First-principles data

[PBE+D3(BJ)] HfZrCl8 (P2) (remark: doubtful): unit cell volume = 274.1 Å³, number of formula units Z = 1
[r2SCAN+rVV10] RbB2F7 (P1): unit cell volume (10 atoms) = 146.3 Å³, volume per atom = 14.63 Å³
[GGA-PBE] MnRh6Co (P-6m2): unit cell volume (8 atoms) = 108.8 Å³, volume per atom = 13.60 Å³
[DFT-LDA] BSeS (P-1): unit cell volume = 123.6 Å³, number of atoms in the cell = 6
[rev-vdW-DF2] MoWS4 (P-6m2): unit cell volume = 107.5 Å³, number of formula units Z = 1
[r²SCAN] Zr2Ta2CoIrSi4 (C222) (remark: doubtful): unit cell volume = 324.1 Å³, number of atoms in the cell = 20
[r²SCAN] Mg7Mn5V4O16 (P-4m2): unit cell volume (32 atoms) = 317.8 Å³
[SevenNet-l3i5 (machine-learned potential)] Be3Zn3S2Se4 (Cm): unit cell volume (24 atoms) = 464.8 Å³
[r²SCAN] hexagonal molybdenum phosphide: unit cell volume (Z = 1) = 28.83 Å³
[r²SCAN] Sr3Pt (R-3c): unit cell volume (hexagonal axes) = 1029 Å³, number of formula units Z = 6
[SevenNet-l3i5 (machine-learned potential)] Ca2PF (Pmmn): unit cell volume = 176.3 Å³, number of formula units Z = 2
[rev-vdW-DF2] BaMnAsCl (Cm): unit cell volume (8 atoms) = 231.0 Å³
[r2SCAN+rVV10] Pr2Tb3Ga4 (Pnma): unit cell volume (36 atoms) = 932.0 Å³, volume per atom = 25.89 Å³
[HSE] CrPtPd6 (P4/mmm): unit cell volume (8 atoms) = 119.5 Å³
[r2SCAN+rVV10] K2PbHfTe4 (P2/m): unit cell volume (Z = 1) = 275.9 Å³
[r²SCAN] GaGeS (R-3m): unit cell volume (hexagonal axes, Z = 6) = 412.6 Å³